Calculated properties

1. Li<sub>3</sub>Zn<sub>4</sub>VS<sub>8</sub> [P-4, #81]: r²SCAN magnetic moment 0.00 μB/formula unit